Crystal  Space group  Theory  Result  experiment
RbGeIO₆  P312  r2SCAN  hull distance 19 meV per atom; cohesion energy 3.70 eV/atom; calculated density 4.48 g/cm3; formation enthalpy with spin-orbit coupling -1.139 eV/atom  -
BiRuO₄  Cmcm  r2SCAN  hull distance 16 meV per atom; cohesion energy 4.50 eV/atom; calculated density 7.98 g/cm3; formation enthalpy with spin-orbit coupling -1.098 eV/atom  -
In₃GaO₆  Ia-3  r2SCAN  hull distance 39 meV per atom; cohesion energy 4.58 eV/atom; calculated density 6.91 g/cm3  -
RbNaCoBr₄  P2₁/m  r2SCAN+U+rVV10  hull distance 26 meV per atom; calculated density 3.72 g/cm3  -
BaSrCeZrO6  P-1  r2SCAN  hull distance 37 meV per atom; cohesion energy 6.54 eV/atom; calculated density 5.92 g/cm3  -
Na₃YSc₂Se₆  C2/m  r2SCAN  hull distance 7 meV per atom; cohesion energy 4.43 eV/atom; calculated density 4.18 g/cm3  -
FeBr₂  Ibam  r2SCAN+U+rVV10  hull distance 99 meV per atom; calculated density 4.09 g/cm3  FeBr2 (C6, P-3m1): density 4.636 g/cm³
Cs₂KNaSe₂  Ibam  r2SCAN+rVV10  hull distance 21 meV per atom; cohesion energy 2.82 eV/atom; calculated density 3.76 g/cm3  -